DFT results

- Fe2Pt3Al (space group Cmmm), (131) surface: DFT-r2SCAN workfunction 4.9 eV
- Tb2RhIr(111) (space group Fm-3m): DFT-r2SCAN workfunction 3.2 eV
- TiGaGe(010) (space group Cmcm): DFT-r2SCAN workfunction 4.2 eV
- CeSn3 (space group Pm-3m), (111) surface, ending in CeSn3 over CeSn3: DFT-r2SCAN workfunction 3.7 eV